Simulation summary

compound & space group & method & remark & result \\
\hline
Hf2ReS3Se3 & #8 & rVV10 & - & cell volume (18 atoms) 402.2 Å³; volume per atom 22.35 Å³ \\
Y2O3 & R-3 & HSE06 & - & cell volume (hexagonal axes, Z = 12) 893.4 Å³ \\
B2 CoFe & Pm-3m & PBEsol & - & unit cell volume 21.97 Å³; number of atoms in the cell 2; volume per atom 10.98 Å³ \\
ordered Sr2SeBr0.5Cl1.5 & #8 & r2SCAN+SOC & - & conventional cell volume 630.2 Å³; number of atoms in the cell 20 \\
ordered CdSi0.5Ge0.5P0.5Sb0.5As & #1 & PBEsol & - & unit cell volume 199.4 Å³; number of atoms in the cell 8; volume per atom 24.92 Å³ \\
Fe2IrRh6 & #12 & MACE-MPA-0 (machine-learned potential) & - & unit cell volume 248.6 Å³; number of formula units Z 2 \\
Al2Co8MoNb & #156 & HSE06 & doubtful & volume of the unit cell (12 atoms) 156.3 Å³ \\
potassium hexafluorozirconate & #15 & r2SCAN & - & unit cell volume (Z = 4) 517.3 Å³; volume per atom 14.37 Å³ \\
ordered Na0.5Li0.5TaO3 & #65 & r2SCAN & - & conventional cell volume 232.8 Å³; number of atoms in the cell 20 \\
Ra4ZrRu3O12 & R-3m & r2SCAN & - & unit cell volume (hexagonal axes, Z = 3) 879.0 Å³; volume per atom 14.65 Å³ \\
Cs2I6Pd & #139 & r2SCAN+rVV10 & - & unit cell volume 724.3 Å³; number of formula units Z 2 \\
Mo4S5SeTe2 & P3m1 & rev-vdW-DF2 & - & volume of the conventional unit cell 238.1 Å³; number of atoms in the cell 12; volume per atom 19.84 Å³ \\
F6GaY & #225 & r2SCAN & - & unit-cell volume (32 atoms) 533.7 Å³ \\
TiAlRu & Pmma & SCAN+rVV10 & - & unit cell volume 356.1 Å³; number of formula units Z 8 \\
AcAg2BSe4 & #23 & HSE06 & - & unit-cell volume (Z = 2) 368.7 Å³ \\
C6H12O4S & P21 & r2SCAN+rVV10 & - & conventional cell volume 358.3 Å³; number of atoms in the cell 46 \\